crystal, method, theoretical lower sheet's gap [eV], theoretical upper sheet's gap [eV]
ZrS2 on PtTeS, HSE06 with r²SCAN's spin-orbit shift, 1.23, 1.98
SnSe2 on WSeS, HSE06 with r²SCAN's spin-orbit shift, 1.90, 1.45
In2Se3-oct/InSe van der Waals heterostructure, HSE06 with r²SCAN's spin-orbit shift, 2.388, 1.504
GeSe/Sb2Te2Se van der Waals heterostructure, HSE06 with r²SCAN's spin-orbit shift, 0.762, 1.819